Computed values

WC run on C54-TiSi2, -0.75% uniaxial strain along [010] finished: N(E) within ~0.2 eV of EF = 0.362 states/eV per atom
PET-OMat-S (machine-learned potential) run on Ca2BeN2 (I4/mmm) finished: volume per atom = 14.7 A^3/atom
r²SCAN run on Li2CoF5 (C2/c) finished: ρ_calc = 3.42 g cm⁻³, decomposition energy ΔEd (compound minus competing phases) = 8 meV atom⁻¹, E_coh per atom = 4.22 eV per atom
r²SCAN run on UTa4N5 (R-3m) finished: volume per atom = 11.2 A^3/atom
r²SCAN+rVV10 run on simple hexagonal Si (P6/mmm) finished: formation energy per atom = 0.40 eV per atom
HSE06@PBE run on WMo3Se2Te6 (P3m1), +1.5% uniaxial strain along [0001], other dimensions held finished: calculated direct band gap = 1.363 eV
r²SCAN+U+rVV10 run on Mo2O3 (R-3c) finished: ρ_calc = 6.68 g cm⁻³
r²SCAN run on TlHCO2 (Pnna, orthorhombic) finished: volume per atom = 15.6 A^3/atom
SevenNet-l3i5 (machine-learned potential) run on CoPtNiAl3 (P4mm, tetragonal) finished: min. optical phonon freq. at Γ (imag. as negative) = 60.72 cm^-1
r²SCAN+rVV10 run on Gd2NBr2 (P3m1, trigonal) finished: largest atomic magnetic moment = 7.15 Bohr magnetons, net magnetization = 1.51 T, abs((N_↑ − N_↓)/(N_↑ + N_↓)) at EF = 70 %, FM stabilisation energy against the most favourable competing order = 0.0 meV per magnetic atom
PBEsol, harmonic run on TlAgCdSe2 (I-4m2, tetragonal) finished: PBEsol frequency of the lowest zone-center optical mode (imaginary given as negative) = 22 cm^-1, PBEsol wavenumber of the highest mode at q = 0 with no LO-TO correction = 161 cm^-1, PBEsol frequency of the softest cell-doubling mode (negative values denote imaginary modes) = 16 cm^-1, most negative phonon frequency (PBEsol, 0 if no imaginary modes) = 0 cm^-1, maximum lattice vibrational frequency at the PBEsol level = 183 cm^-1, average phonon frequency (PBEsol) = 84 cm^-1
r²SCAN+U fit to orders run on CoCrO(PO4) (C2/c, monoclinic), transition: Néel finished: Néel temperature in the mean-field approximation from a fit to the energies of magnetic configurations = 122 K, θCW (fit to energies of magnetic configurations) = -17 K, magnon bandwidth from energy mapping = 32 meV, magnon velocity from energy mapping = 5.2 km s⁻¹
revTPSS run on ordered Si0.5Sn0.5 (R-3m, rhombohedral) finished: N(E) within ~0.2 eV of EF = 0.261 states/eV per atom, mean Fermi velocity ⟨vF⟩ = 4.691 10⁵ m/s
r²SCAN run on AcFe2P2 (I4/mmm, tetragonal) finished: ρ_calc = 7.42 g cm⁻³, decomposition energy ΔEd (compound minus competing phases) = 26 meV atom⁻¹, E_coh per atom = 4.79 eV per atom, density of states at the Fermi level = 0.46 per eV per atom
r²SCAN+U run on β-Co2As2O7 finished: formation energy per atom = -1.42 eV per atom
PBEsol run on TiTaCN (P4/mmm) finished: N(E) within ~0.2 eV of EF = 0.340 states/eV per atom, mean Fermi velocity ⟨vF⟩ = 7.960 10⁵ m/s, shear modulus (VRH average) = 205.3 GPa, Young's modulus (Voigt–Reuss–Hill average) = 507.6 GPa, C11 = 573.9 GPa, C12 = 248.5 GPa